Calculated properties

At the r²SCAN+rVV10 level, cesium lead fluoride (CsPb2F5) (I4/mmm, #139) shows an energy separation between the two highest valence bands of 0.03 eV.